Simulation summary

Task: estimate the r²SCAN result for BaMgPd (space group P4/nmm).
Answer: density of electronic states at ε$_{F}$ 0.30 per eV per atom

Q: What does r²SCAN give for TaCo6Ga5 (space group Cmmm)?
A: The density of electronic states at ε$_{F}$ is 0.31 per eV per atom.

Task: estimate the r²SCAN result for KSn2 (space group P63/mmc).
Answer: density of electronic states at ε$_{F}$ 0.39 per eV per atom

Task: estimate the r²SCAN result for LaSc$_{2}$Zr (space group P4/mmm).
Answer: density of electronic states at ε$_{F}$ 1.49 per eV per atom

Task: estimate the r²SCAN result for RhNbO$_{4}$ (space group Cmmm).
Answer: density of electronic states at ε$_{F}$ 0.13 per eV per atom

Task: estimate the r²SCAN result for Y$_{3}$Pd$_{2}$Cu (space group P2$_{1}$/m).
Answer: density of electronic states at ε$_{F}$ 0.71 per eV per atom

Task: estimate the r²SCAN result for Mg$_{2}$Pd$_{8}$Pt$_{3}$ (space group P-1).
Answer: density of electronic states at ε$_{F}$ 1.23 per eV per atom

Q: What does r²SCAN give for LaGa3 (space group C2/m)?
A: The density of electronic states at ε$_{F}$ is 0.19 per eV per atom.

Task: estimate the r²SCAN result for Hf$_{3}$ZrCo$_{2}$ (space group Pmc2$_{1}$).
Answer: density of electronic states at ε$_{F}$ 0.76 per eV per atom

Task: estimate the r²SCAN result for ZrFeP (space group Pnma).
Answer: density of electronic states at ε$_{F}$ 0.41 per eV per atom

Task: estimate the r²SCAN result for MgAg$_{6}$Zn$_{5}$ (space group Immm).
Answer: density of electronic states at ε$_{F}$ 0.22 per eV per atom

Q: What does r²SCAN give for La2Zn3Sn3 (space group Pmmm)?
A: The density of electronic states at ε$_{F}$ is 0.44 per eV per atom.

Task: estimate the r²SCAN result for Y$_{2}$Ag$_{6}$Al (space group P-3m1).
Answer: density of electronic states at ε$_{F}$ 0.42 per eV per atom

Task: estimate the r²SCAN result for BaIn$_{11}$ (space group I4$_{1}$/amd).
Answer: density of electronic states at ε$_{F}$ 0.44 per eV per atom

Task: estimate the r2SCAN+rVV10 result for Ca4AlN (space group Cmcm).
Answer: density of electronic states at ε$_{F}$ 0.36 per eV per atom

Q: What does r²SCAN give for Y2Pd2Sn (space group Cmmm)?
A: The density of electronic states at ε$_{F}$ is 0.44 per eV per atom.

Task: estimate the r²SCAN result for Mn$_{2}$BiTe (space group P-6m2).
Answer: density of electronic states at ε$_{F}$ 0.26 per eV per atom

Q: What does r²SCAN give for LaHfCo (space group P4/nmm)?
A: The density of electronic states at ε$_{F}$ is 0.93 per eV per atom.

Task: estimate the r2SCAN+rVV10 result for BiZr4Te3 (space group Pmmn).
Answer: density of electronic states at ε$_{F}$ 0.59 per eV per atom

Q: What does r²SCAN give for Ba$_{2}$PdGa$_{3}$Al$_{4}$ (space group P-4m2)?
A: The density of electronic states at ε$_{F}$ is 0.46 per eV per atom.

Task: estimate the r²SCAN result for AuSe (space group C2/c).
Answer: density of electronic states at ε$_{F}$ 0.26 per eV per atom

Task: estimate the r²SCAN result for Mg$_{2}$Ir$_{3}$PdSn$_{4}$ (space group P-4m2).
Answer: density of electronic states at ε$_{F}$ 0.39 per eV per atom

Task: estimate the r²SCAN result for TiW$_{2}$Mn (space group F-43m).
Answer: density of electronic states at ε$_{F}$ 0.55 per eV per atom

Task: estimate the r²SCAN result for Mg$_{2}$CoSi$_{2}$ (space group C2/m).
Answer: density of electronic states at ε$_{F}$ 0.31 per eV per atom